Compound; Symmetry; Method; Calculated bandgap energy [eV]
SrPtF6; No. 225; hybrid DFT (HSE06); 4.92
K2PbThS4; P2/m; hybrid DFT (HSE06); 2.50